Calculated properties

In3GeO6 (#36) by r2SCAN + spin-orbit coupling (remark: The undoped crystal's own electrons and holes change the coefficient by 10 μV/K or more up to 10²¹ per cm³ at 300 K, up to 10²¹ at 600 K and up to 10²¹ at 900 K, and the second set's often at heavier doping and lower temperature too. Those values, of which some even have their sign reversed, hang on the overlap, and on giving electrons and holes the same relaxation time. r2SCAN can close a real gap. HSE06 gives these bands no gap) => Seebeck coefficient along a at zero doping and T = 300 K 0 uV/K, Seebeck coefficient along a at zero doping and T = 600 K 0 uV/K, Seebeck coefficient along a at zero doping and T = 900 K 1 uV/K, Seebeck coefficient along b at zero doping and T = 300 K 1 uV/K, Seebeck coefficient along b at zero doping and T = 600 K 1 uV/K, Seebeck coefficient along b at zero doping and T = 900 K 0 uV/K